Calculated properties

With DFT (r2SCAN), we obtain for Hf<sub>6</sub>MnZn<sub>5</sub> (space group Immm) a unit-cell volume of 415.5 Å³, a number of formula units Z of 2 and a volume per atom of 17.31 Å³.

With TM, we obtain for TaPtCu4 (space group F-43m) a conventional cell volume (Z = 4) of 303.8 Å³.

Calculations on PbAl<sub>2</sub>ZrO<sub>6</sub> (space group P-3m1) with DFT (r2SCAN) yield a unit cell volume (Z = 1) of 122.1 Å³.

Calculations on NaBaScWO<sub>6</sub> (space group F-43m) with DFT (r2SCAN) yield a cell volume V of 523.4 Å³ and a number of atoms in the cell of 40.

With DFT-LDA, we obtain for Sr<sub>2</sub>SH<sub>2</sub> (space group I4/mmm) a unit cell volume of 176.9 Å³, a number of atoms in the cell of 10 and a volume per atom of 17.69 Å³.

With DFT (PBEsol), we obtain for NiAgB2F8 (space group P-3m1) a unit cell volume of 157.9 Å³ and a number of formula units Z of 1.

With rev-vdW-DF2, we obtain for BaSn<sub>2</sub>N<sub>2</sub> (space group R-3m) a cell volume V (hexagonal axes, 15 atoms) of 302.4 Å³ and a volume per atom of 20.16 Å³.

Calculations on VMo4Cr (space group P4/mmm) with DFT (r2SCAN) yield a volume of the conventional unit cell (6 atoms) of 87.18 Å³.